Computed values

## Th3P4-type zirconium(IV) nitride
revTPSS results
conventional cell volume (28 atoms): 307.2 Å³
volume per atom: 10.97 Å³

## double perovskite cesium silver antimony chloride
hybrid DFT (HSE06) results
cell volume V (Z = 4): 1256 Å³
volume per atom: 31.41 Å³

## ThTaN3 (space group Pm-3m)
DFT (r2SCAN) results
unit cell volume: 66.25 Å³
number of atoms in the cell: 5
volume per atom: 13.25 Å³

## Al1 Fe1 Si1 (space group I4mm)
DFT (r2SCAN) results
cell volume V: 72.42 Å³
number of formula units Z: 2

## Ir1 Ni3 Y2 (space group R-3m)
hybrid DFT (HSE06) results
volume of the unit cell (hexagonal axes): 283.5 Å³
number of atoms in the cell: 18

## Ca1 Pd3 S4 (space group Pm-3n)
DFT (r2SCAN) results
unit-cell volume (16 atoms): 295.7 Å³
volume per atom: 18.48 Å³

## MgSiN2 (magnesium silicon nitride) (space group R-3m)
DFT (PBEsol) results
volume of the conventional unit cell (hexagonal axes): 102.6 Å³
number of formula units Z: 3

## Li2PbSi (space group P63/mmc)
LAK results
cell volume V: 189.9 Å³
number of formula units Z: 2

## Al4HfZr2C6 (space group R-3m)
DFT (PBEsol) results
volume of the unit cell (hexagonal axes): 465.2 Å³
number of formula units Z: 3

## Au2 In2 Pb1 Sb1 (space group R3m)
SevenNet-l3i5 (machine-learned potential) results
volume of the unit cell (hexagonal axes): 485.5 Å³
number of formula units Z: 3

## MoTe2 (molybdenum ditelluride) (space group P21/m)
DFT-LDA results
unit cell volume: 297.6 Å³
number of formula units Z: 4

## Cr1 Pt2 Ta1 (space group P4/mmm)
DFT (r2SCAN) results
unit cell volume: 60.56 Å³
number of formula units Z: 1